Calculated properties

Within r2SCAN meta-GGA, Hf3Zr [P63/mmc] is found to have a colour CIELAB (L*) of 81, a colour CIELAB (a*) of -4, a colour CIELAB (b*) of 0.00 and a colour CIELAB (C*) of 4.

Within r2SCAN meta-GGA, Pd₃AuGa₂ [Ibam, No. 72] is found to have a colour CIELAB (L*) of 80, a colour CIELAB (a*) of 3, a colour CIELAB (b*) of 6 and a colour CIELAB (C*) of 7.

Within r2SCAN meta-GGA, UIrSi3 [I4mm] is found to have a colour CIELAB (L*) of 76, a colour CIELAB (a*) of 0.00, a colour CIELAB (b*) of 0.00 and a colour CIELAB (C*) of 0.00.

Ta₄SiC₂As [P6̄m2, No. 187] was studied in r2SCAN meta-GGA, where its colour CIELAB (L*) equals 79, its colour CIELAB (a*) equals 4, its colour CIELAB (b*) equals 5 and its colour CIELAB (C*) equals 7.

Within r2SCAN meta-GGA, Sr₂Pd₆SnP [R3̄m, No. 166] is found to have a colour CIELAB (L*) of 77, a colour CIELAB (a*) of 1, a colour CIELAB (b*) of 5 and a colour CIELAB (C*) of 5.

Ti₆GaP₂ [P6̄2m, No. 189] was studied in r2SCAN meta-GGA, where its colour CIELAB (L*) equals 77, its colour CIELAB (a*) equals 13, its colour CIELAB (b*) equals 4 and its colour CIELAB (C*) equals 14.

BaAg₂InGe [Imm2, No. 44] was studied in r2SCAN meta-GGA, where its colour CIELAB (L*) equals 77, its colour CIELAB (a*) equals -6, its colour CIELAB (b*) equals -2 and its colour CIELAB (C*) equals 6.

Within r2SCAN meta-GGA, Ca3Cu4Si2 [C2/m] is found to have a colour CIELAB (L*) of 80, a colour CIELAB (a*) of -2, a colour CIELAB (b*) of 5 and a colour CIELAB (C*) of 5.

Ca₆PdPt₂ [Immm, No. 71] was studied in r2SCAN meta-GGA, where its colour CIELAB (L*) equals 87, its colour CIELAB (a*) equals -11, its colour CIELAB (b*) equals 18 and its colour CIELAB (C*) equals 21.

Within r2SCAN meta-GGA, C14 Laves phase ThMn2 [P63/mmc] is found to have a colour CIELAB (L*) of 83, a colour CIELAB (a*) of 0.00, a colour CIELAB (b*) of 1 and a colour CIELAB (C*) of 1.

Within r2SCAN meta-GGA, RhTe₂ [Pa3̄, No. 205] is found to have a colour CIELAB (L*) of 75, a colour CIELAB (a*) of 0.00, a colour CIELAB (b*) of -1 and a colour CIELAB (C*) of 1.

Within r2SCAN meta-GGA, Ba₂MgIn₃Ge₄ [P4̄m2, No. 115] is found to have a colour CIELAB (L*) of 77, a colour CIELAB (a*) of -1, a colour CIELAB (b*) of -4 and a colour CIELAB (C*) of 4.

Within r2SCAN meta-GGA, Li₂Mg₆Pd [P3̄m1, No. 164] is found to have a colour CIELAB (L*) of 90, a colour CIELAB (a*) of -2, a colour CIELAB (b*) of 1 and a colour CIELAB (C*) of 2.

Mg₂Co₃Zn [R3̄m, No. 166] was studied in r2SCAN meta-GGA, where its colour CIELAB (L*) equals 80, its colour CIELAB (a*) equals 4, its colour CIELAB (b*) equals 2 and its colour CIELAB (C*) equals 5.

Within r2SCAN meta-GGA, LaMgCuAg [F4̄3m, No. 216] is found to have a colour CIELAB (L*) of 80, a colour CIELAB (a*) of 1, a colour CIELAB (b*) of 10 and a colour CIELAB (C*) of 10.

Within r2SCAN meta-GGA, ScZr₂Rh [I4/mmm, No. 139] is found to have a colour CIELAB (L*) of 79, a colour CIELAB (a*) of 0.00, a colour CIELAB (b*) of 5 and a colour CIELAB (C*) of 5.